When BaPdTe in P-6m2 is calculated with DFT (r2SCAN), the conventional cell volume (Z = 1) is 88.51 Å³.

When Ba8SbAs3 in Amm2 is calculated with GAM, the unit cell volume is 1027 Å³, the number of formula units Z is 2 and the volume per atom is 42.80 Å³.

When ordered TiSi0.5Ge1.5 in P2/c is calculated with PET-OMat-S (machine-learned potential), the volume of the unit cell is 188.0 Å³, the number of atoms in the cell is 12 and the volume per atom is 15.66 Å³.

We ran DFT (r2SCAN) on Ba3GaO4F in I4/mcm and found that its unit cell volume is 613.2 Å³ and its number of atoms in the cell is 36.